Computed values

Compound, Symmetry, Theory, Result
BAl3As2P2, Pm, LAK, hole mass (harmonic mean over directions) 0.431 m_e
LiB2PO6, C2/c, r²SCAN, energy above hull 45 meV/atom; cohesive energy 5.93 eV/atom; density 2.94 g/cm³
Mn2Co4GaGe, "R-3m, #166", r²SCAN, resistivity times mean free path along worst axis 14.4 ×10⁻¹⁶ Ω m²; spin polarisation of current 75 %
V5RuGa2, "P-4m2, #115", r²SCAN, field gradient Vzz (Ru) 10.3 ×10²¹ V/m²; field gradient's asymmetry (Ru) 0.00; quadrupole coupling size (Ru) 114 MHz; highest NQR line (Ru) 34.2 MHz; field gradient Vzz (Ga) -1.58 ×10²¹ V/m²; field gradient's asymmetry (Ga) 0.17